DFT results

tetragonal ordered Si0.5Sn0.5 [I-4, #82]
functional: r2SCAN
unit cell volume (20 atoms): 536.9 Å³
volume per atom: 26.85 Å³

monoclinic Ta2WNbMo2C3N3 [Cm, #8]
functional: PET-OMat-S (machine-learned potential)
unit cell volume (24 atoms): 253.7 Å³
volume per atom: 10.57 Å³

rhombohedral strontium indium gallium oxide Sr2In3GaO8 [R-3m, #166]
functional: PBEsol
unit cell volume (hexagonal axes): 604.4 Å³
number of formula units Z: 3

Al4Se3S2 [C2/m]
functional: PBEsol
unit cell volume: 347.9 Å³
number of atoms in the cell: 18
volume per atom: 19.33 Å³

trigonal Al2BAs3 [P3m1, #156]
functional: CHGNet 0.3.0 (machine-learned potential)
unit cell volume (6 atoms): 119.1 Å³

monoclinic ScNbO3F2 [Pc, #7]
functional: r2SCAN
unit cell volume (Z = 2): 183.5 Å³

zinc-blende AlP [F-43m]
functional: PET-OMAD-S (machine-learned potential)
unit cell volume: 163.7 Å³
number of formula units Z: 4

orthorhombic MoW2Al intermetallic [Imm2, #44]
functional: PBE
unit cell volume: 125.8 Å³
number of atoms in the cell: 8
volume per atom: 15.72 Å³

trigonal ScCuP2Se6 [P-31c, #163]
functional: rev-vdW-DF2
unit cell volume: 462.5 Å³
number of formula units Z: 2

rhombohedral Mg2SbBr [R3m, #160]
functional: SevenNet-0+D3(BJ) (machine-learned potential)
remark: doubtful: it relaxed to a cell whose proportions differ from the given one's by over 8%
unit cell volume (hexagonal axes): 372.4 Å³
number of atoms in the cell: 12
volume per atom: 31.04 Å³

Mg3WO6 [R3]
functional: optB88-vdW
unit cell volume (hexagonal axes): 326.1 Å³
number of formula units Z: 3
volume per atom: 10.87 Å³

monoclinic YScSeS [Cm, #8]
functional: r2SCAN
unit cell volume: 503.1 Å³
number of formula units Z: 6
volume per atom: 20.96 Å³

monoclinic calcium scandium zirconium nitride CaSc3Zr2N6 [C2/m, #12]
functional: r2SCAN
unit cell volume (24 atoms): 289.0 Å³

trigonal MoSSe [P3m1, #156]
functional: PBE+D3(BJ)
unit cell volume: 221.4 Å³
number of atoms in the cell: 12

Ta2GaC MAX phase [P63/mmc]
functional: PBEsol
unit cell volume (8 atoms): 112.4 Å³

tetragonal bismuth niobium oxide BiNbO4 [I4_1/amd, #141]
functional: LAK
unit cell volume: 388.5 Å³
number of atoms in the cell: 24